Computed values

formula  symmetry  system  method  remark  result  experiment
Ni2Mo3O8  P63mc  neutral O vacancy (next to 3 Mo), 26-atom cell, from the pure elements  SOGGA11  doubtful: it includes the strain energy of another functional's geometry  formation energy 4.12 eV  -
La3Mg2Ag4  C2/m  -  r2SCAN  -  Vzz at the Mg nucleus 1.35 ×10²¹ V/m²; EFG asymmetry (Mg) 0.39; abs(CQ) for Mg 6.52 MHz; highest pure quadrupole resonance frequency of magnesium 1.90 MHz  -
Ag12In3Bi  Im-3m  uniaxial strain ε = -2.4% along [001]  r2SCAN  -  average volume per atom 18.9 Å³ per atom  -
Ba6RhAu  P-31c  -  r2SCAN  -  theoretical band gap with SOC 0.00 eV  -
Cs6OTe  P21/m  -  r²SCAN+rVV10  the magnetic order is undecided  max. atomic moment 0.02 μ_B; magnetization 0.02 T; absolute DOS spin polarization at EF 52 %  -
ScAg8Zn2  -  (110) thin film, ~8 Å thick, indexed on the ordered crystal's axes, outermost Ag replaced by Cu  HSE06  -  theoretical bandgap 0.00 eV  -
Ba2GaGeAs  P21/m  -  r²SCAN+rVV10  -  real permittivity ε′ at 633 nm 8.7; imaginary part of the dielectric function at 633 nm 10  -
HgCd2Se2S  Cmc21  F on S's site, in the growth that favours it most  r²SCAN+rVV10 with HSE06 band edges  further charges may be stable  energy of formation for net charge +1 with the electron chemical potential at the VBM -0.05 eV; energy of formation for net charge -1 with the electron chemical potential at the VBM 2.26 eV  -
La15Ni8O32  Cm  -  r²SCAN+U  -  5d orbital population per La atom (occupied states) 1.2; occupied La 5d band center relative to the Fermi level -3.43 eV; 4f orbital population per La atom (occupied states) 0.2; occupied La 4f band center relative to the Fermi level -2.56 eV; 3d orbital population per Ni atom (occupied states) 8.1; occupied Ni 3d band center relative to the Fermi level -3.80 eV  -
CaCrO4  I41/a  -  r2SCAN  -  modulus of elasticity in shear 40.2 GPa; Young's modulus 105 GPa; Poisson's ratio σ 0.30; ρ_calc 3.51 g/cm³; bulk modulus under hydrostatic loading 88.1 GPa; universal anisotropy factor AU 0.25  CaCrO4 (I41/amd): density 3.12 g/cm³, bulk modulus 103.7 GPa
BaUSi2O8  Cmcm  hole-type charge carriers  r²SCAN + SOC  The holes are so heavy that they may hop rather than move in bands, which the calculation assumes  S at carrier concentration 1e+18 cm⁻³ and T = 600 K 785 uV/K; S at carrier concentration 1e+19 cm⁻³ and T = 600 K 587 uV/K; S at carrier concentration 1e+20 cm⁻³ and T = 600 K 388 uV/K; S at carrier concentration 1e+21 cm⁻³ and T = 600 K 186 uV/K  -
CuRuF7  Imma  -  r²SCAN+U  -  theoretical smallest valence-to-conduction band separation at the same k-point 1.82 eV  -
RuPdAl2(110) slab  P4/mmm  RuPdAl2 termination above RuPdAl2  r2SCAN  -  outward displacement of the outermost Ru atoms relative to the slab centre -0.02 Å; outward displacement of the outermost Pd atoms relative to the slab centre -0.10 Å; outward displacement of the outermost Al atoms relative to the slab centre -0.01 Å  -
Rb3TlNp2Te6  C2/m  -  r²SCAN+rVV10  -  spin polarization of the current 87 %  -
Cs2VBr5  I4mm  -  r²SCAN+U+rVV10  -  μ_V 1.77 μ_B  -
Ta2Ir2AlSb  Fdd2  neutral Sb interstitial, 24-atom cell, from the pure elements  PET-MAD-S 1.6 (machine-learned potential)  -  formation energy 2.96 eV  -